Simulation summary

[HSE06+D3] hübnerite (MnO4W) (remark: D3 may have made this false): unit cell volume = 135.5 Å³, number of formula units Z = 2